crystal	symmetry	functional	energy below which phonons contribute half of the electrical resistivity at 77 K [meV]
Zr4AlC2	Cmcm	r²SCAN	17
ZrIn2	I41/amd, No. 141	r²SCAN	13
BaRuIrGe2	I-4m2, No. 119	PBEsol with spin–orbit coupling	10
HfPdPtAu	I-4m2, No. 119	r²SCAN	13
Ca3Al2Ge2	Immm, No. 71	r²SCAN	15
Dy3SnC	Pm-3m, No. 221	r²SCAN	11
Pt5InSi	P4/mmm	r²SCAN	9.5
palladium silicide (Pd2Si)	Pnma, No. 62	r²SCAN	9.2
YRh2Si2	I4/mmm, No. 139	r²SCAN	17
LaRu2B2	Fddd, No. 70	r²SCAN	12
hafnium tritelluride (HfTe3)	P21/m, No. 11	r²SCAN	11
ScOsGe	P-62m, No. 189	PBEsol with spin–orbit coupling	14